First-principles data

Formula & Symmetry & Theory & Remark & Result \\
\hline
Fe7C3 & Pnma & r2SCAN0 & it relaxed far from the starting structure & formation enthalpy 0.3 eV atom⁻¹ \\
amorphous Te50Se27Ge12Sb11 & - & r2SCAN with HSE06's shift & a learned potential made the glass & refractive index (1550 nm) 3.883 \\